Simulation summary

At the DFT (r2SCAN) level, BLiO₄Si in I-4 shows a total magnetic moment per formula unit of 0.00 μB. At the DFT (r2SCAN) level, Lu3Te4 in Cmmm shows a magnetic moment of 0.00 μB per formula unit.